According to r2SCAN, Hf2Mn3Fe [R-3m] has a N(E_F) including spin-orbit coupling of 0.86 per eV per atom and a cohesive energy E_c including the spin-orbit interaction of 4.53 eV atom⁻¹.
At the r2SCAN level, FeNi9Sn2 [P4/mmm] shows a N(E_F) including spin-orbit coupling of 0.41 per eV per atom.
According to r2SCAN, Pr2Zn5Pb [Cmcm] has a N(E_F) including spin-orbit coupling of 0.42 per eV per atom.
According to r2SCAN, BaCuZnSn2 [I-4m2] has a N(E_F) including spin-orbit coupling of 0.33 per eV per atom.
According to r2SCAN, Ca8Pt2Au [Cm] has a N(E_F) including spin-orbit coupling of 0.68 per eV per atom.
According to r2SCAN, Sr3Ga2TaO9 [P-3m1] has a N(E_F) including spin-orbit coupling of 0.20 per eV per atom.
According to r2SCAN+rVV10, CsHg2F7 [Cmmm] has a N(E_F) including spin-orbit coupling of 0.28 per eV per atom.
At the r2SCAN+rVV10 level, La4AuSe2S [P2/m] shows a N(E_F) including spin-orbit coupling of 0.80 per eV per atom.
At the r2SCAN level, ordered Hf0.5Zr0.5Ni3 [P63/mmc] shows a N(E_F) including spin-orbit coupling of 0.16 per eV per atom and a cohesive energy E_c including the spin-orbit interaction of 5.34 eV atom⁻¹.
According to r2SCAN, CaCu5-type NdPt5 has a N(E_F) including spin-orbit coupling of 0.66 per eV per atom.
At the r2SCAN level, PdAg6Au [P-6m2] shows a N(E_F) including spin-orbit coupling of 0.24 per eV per atom.
According to r2SCAN, Mg2WCo5B2 [P4/mbm] has a N(E_F) including spin-orbit coupling of 0.46 per eV per atom and a cohesive energy E_c including the spin-orbit interaction of 4.72 eV atom⁻¹.
At the r2SCAN level, SrIrO3 [C2/c] shows a N(E_F) including spin-orbit coupling of 0.36 per eV per atom.
According to r2SCAN, Ce2PuN2Te2 [C2/m] has a N(E_F) including spin-orbit coupling of 0.56 per eV per atom.
At the r2SCAN level, Hf2S [P63/mmc] shows a N(E_F) including spin-orbit coupling of 0.41 per eV per atom and a cohesive energy E_c including the spin-orbit interaction of 6.16 eV atom⁻¹.
According to r2SCAN, Mg3Au4Ga2 [C2/m] has a N(E_F) including spin-orbit coupling of 0.27 per eV per atom.
According to r2SCAN, Ca5AuZn2 [I4/mcm] has a N(E_F) including spin-orbit coupling of 0.80 per eV per atom.
At the r2SCAN level, Au2Sn2Bi [P4/mbm] shows a N(E_F) including spin-orbit coupling of 0.43 per eV per atom.
At the r2SCAN level, Hf4GaSiC2 [P-6m2] shows a N(E_F) including spin-orbit coupling of 0.32 per eV per atom.
At the r2SCAN level, LaGd2Mg3Ir3 [Amm2] shows a N(E_F) including spin-orbit coupling of 0.49 per eV per atom.
According to r2SCAN, WN [Pnma] has a N(E_F) including spin-orbit coupling of 0.40 per eV per atom and a cohesive energy E_c including the spin-orbit interaction of 6.43 eV atom⁻¹.
At the r2SCAN level, TaCoRu2 [P4/mmm] shows a N(E_F) including spin-orbit coupling of 0.92 per eV per atom and a cohesive energy E_c including the spin-orbit interaction of 6.26 eV atom⁻¹.
According to r2SCAN, Mn2Ir5ZnB2 [P4/mbm] has a N(E_F) including spin-orbit coupling of 0.34 per eV per atom and a cohesive energy E_c including the spin-orbit interaction of 5.62 eV atom⁻¹.
According to r2SCAN, Sr2CaAu4Zn3 [P-4m2] has a N(E_F) including spin-orbit coupling of 0.47 per eV per atom.
At the r2SCAN level, Mg14CuSb [P-6m2] shows a N(E_F) including spin-orbit coupling of 0.39 per eV per atom.
At the r2SCAN level, Ti8TaNb2 [C2/m] shows a N(E_F) including spin-orbit coupling of 1.17 per eV per atom and a cohesive energy E_c including the spin-orbit interaction of 5.14 eV atom⁻¹.
According to r2SCAN, ScPt2Al4 [Pnma] has a N(E_F) including spin-orbit coupling of 0.43 per eV per atom and a cohesive energy E_c including the spin-orbit interaction of 5.08 eV atom⁻¹.
According to r2SCAN, NaPtVO5 [C2/c] has a N(E_F) including spin-orbit coupling of 0.16 per eV per atom and a cohesive energy E_c including the spin-orbit interaction of 4.88 eV atom⁻¹.
According to r2SCAN, TaPd3Pt4 [I4/mmm] has a N(E_F) including spin-orbit coupling of 0.65 per eV per atom.
At the r2SCAN level, HfPt2Zn [Pmmn] shows a N(E_F) including spin-orbit coupling of 0.31 per eV per atom and a cohesive energy E_c including the spin-orbit interaction of 5.42 eV atom⁻¹.
At the r2SCAN level, TiTaMoGa [P4mm] shows a N(E_F) including spin-orbit coupling of 0.36 per eV per atom.
According to r2SCAN, Pd4Pt3Ga [C2/m] has a N(E_F) including spin-orbit coupling of 1.08 per eV per atom.